First-principles data

compound, space group, theory, remark, result
theta-MnN, -, DFT (PBEsol), -, conventional cell volume (4 atoms) 34.03 Å³
ZrPdAu, "I4mm, #107", r²SCAN+rVV10, -, conventional cell volume 106.4 Å³; number of formula units Z 2; volume per atom 17.73 Å³
V₈In, "C2/m, #12", GAM, -, conventional cell volume (Z = 2) 260.9 Å³
Sn₂WMoS₈, "P3m1, #156", rev-vdW-DF2, -, conventional cell volume 240.7 Å³; number of formula units Z 1
BaCaPb, "P4/nmm, #129", hybrid DFT (HSE06), -, conventional cell volume (6 atoms) 240.4 Å³
CaAu₂GaAl, "I4̄m2, #119", DFT (r2SCAN), -, conventional cell volume (Z = 2) 202.7 Å³; volume per atom 20.27 Å³
Ho3AsSeS, P3m1, r²SCAN+rVV10, -, conventional cell volume 133.9 Å³; number of atoms in the cell 6
Pt₃Tl₂Pb, "P6/mmm, #191", DFT (r2SCAN), -, conventional cell volume 133.7 Å³; number of atoms in the cell 6
Pt₅CuSi, "P4/mmm, #123", DFT (r2SCAN), -, conventional cell volume (7 atoms) 104.8 Å³
ferropseudobrookite (FeTi₂O₅), -, DFT (PBE), -, conventional cell volume 373.8 Å³; number of atoms in the cell 32
SrAl₂Ge₂, "P3̄m1, #164", DFT (r2SCAN), -, conventional cell volume 115.6 Å³; number of formula units Z 1
Ga₈Te₂Se₃S₃, "P3m1, #156", PBE+D3(BJ), -, conventional cell volume (16 atoms) 394.6 Å³
Y7B, P21, DFT (r2SCAN), -, conventional cell volume (Z = 2) 494.7 Å³
LiLuSe2, R-3m, DFT (PBE), -, "conventional cell volume (hexagonal axes, Z = 3) 268.8 Å³"
NiAuZn₂, "P4/mmm, #123", DFT (PBE), -, conventional cell volume (4 atoms) 56.51 Å³; volume per atom 14.13 Å³
Hg₂Al₃GaSe₄Te₄, "C2, #5", PET-OMAD-S (machine-learned potential), -, conventional cell volume 796.8 Å³; number of atoms in the cell 28
SrMgSbH, "P3m1, #156", DFT (PBEsol), -, conventional cell volume 88.97 Å³; number of atoms in the cell 4; volume per atom 22.24 Å³
Sc₂GaAlO₆, "R3, #146", SevenNet-l3i5 (machine-learned potential), -, conventional cell volume (hexagonal axes) 319.8 Å³; number of formula units Z 3
CGeSi₄, "Imm2, #44", GFN1-xTB (tight binding), -, conventional cell volume (Z = 2) 217.1 Å³; volume per atom 18.09 Å³
HfHgS₂, "P3m1, #156", PET-OMat-S (machine-learned potential), -, conventional cell volume (4 atoms) 117.1 Å³
SnGeSb₄Te₈, "P2/m, #10", DFT (PBE), -, conventional cell volume 436.7 Å³; number of formula units Z 1
Pd2GeSi, P4/mmm, MACE-MPA-0 (machine-learned potential), doubtful: it relaxed to a cell whose proportions differ from the given one's by over 8%, conventional cell volume (4 atoms) 62.39 Å³
CsRb₂InI₆, "R3, #146", DFT (PBEsol), -, conventional cell volume (hexagonal axes) 1510 Å³; number of atoms in the cell 30
Nb₄WSi, "P4/mcc, #124", MACE-MPA-0 (machine-learned potential), -, conventional cell volume 209.2 Å³; number of atoms in the cell 12
TiRhZn, "P3̄m1, #164", PET-MAD-S 1.6 (machine-learned potential), -, conventional cell volume 86.96 Å³; number of atoms in the cell 6; volume per atom 14.49 Å³
Ta2Mn3Ge, P-3m1, DFT (r2SCAN), -, conventional cell volume (Z = 1) 80.22 Å³; volume per atom 13.37 Å³
NpRh₂Ge₂, "I4/mmm, #139", DFT (LDA), -, conventional cell volume (Z = 2) 166.4 Å³
Al₃Co₂, "P3̄m1, #164", AM05, -, conventional cell volume 66.87 Å³; number of formula units Z 1
M'-YTaO₄, -, MACE-MPA-0+D3(BJ) (machine-learned potential), -, conventional cell volume (Z = 2) 149.3 Å³
CoAgCu₂, "Cmmm, #65", MACE-MPA-0 (machine-learned potential), -, conventional cell volume 107.0 Å³; number of formula units Z 2; volume per atom 13.38 Å³
La₈Sb₂Te₄SeS, "C2/m, #12", PET-MAD-S 1.6 (machine-learned potential), -, conventional cell volume (32 atoms) 1037 Å³
Nb2C, P-3m1, AM05, -, conventional cell volume (3 atoms) 41.70 Å³; volume per atom 13.90 Å³